Simulation summary

Task: estimate the MACE-MPA-0 (machine-learned potential) result for MnRuNiAl (space group F-43m).
Answer: cell volume 207.8 Å³ and number of formula units Z 4

Q: What does DFT (r2SCAN) give for Br2 Cd1 Cl2 Li2 (space group Cmmm, orthorhombic)?
A: The cell volume (Z = 2) is 318.8 Å³ and the volume per atom is 22.77 Å³.

Task: estimate the PET-OMat-S (machine-learned potential) result for LuNiFeO4 (space group R3m).
Answer: cell volume (hexagonal axes, 21 atoms) 258.4 Å³

Task: estimate the r2SCAN+rVV10 result for Cr1 S1 Te1 (space group P3m1, trigonal).
Answer: cell volume (Z = 1) 66.09 Å³

Q: What does DFT (r2SCAN) give for Be1 S2 Te1 Zn2 (space group Imm2, orthorhombic)?
A: The cell volume (Z = 2) is 246.2 Å³.

Task: estimate the LAK result for V2GaC (space group P63/mmc).
Answer: cell volume 97.01 Å³ and number of atoms in the cell 8

Task: estimate the PBE+U result for EuZn2Sn2 intermetallic (space group P4/nmm, tetragonal).
Answer: cell volume 248.9 Å³, number of atoms in the cell 10 and volume per atom 24.89 Å³

Task: estimate the r2SCAN+rVV10 result for TlCl3 (space group Cmcm).
Answer: cell volume 408.0 Å³ and number of atoms in the cell 16

Q: What does DFT (PBE) give for Ti5Mn2Os21 (space group P-3m1)?
A: The cell volume is 400.7 Å³ and the number of atoms in the cell is 28.

Q: What does DFT (r2SCAN) give for Al2W3O12 (space group Pbcn)?
A: The cell volume is 1048 Å³ and the number of atoms in the cell is 68.

Q: What does MACE-MPA-0 (machine-learned potential) give for the zinc titanium molybdenum oxide ZnTiMoO6 (space group Cm, monoclinic)?
A: The cell volume is 222.7 Å³ and the number of atoms in the cell is 18.

Task: estimate the hybrid DFT (HSE06) result for MgSc5CuNi5 (space group Cm).
Answer: cell volume 376.9 Å³ and number of atoms in the cell 24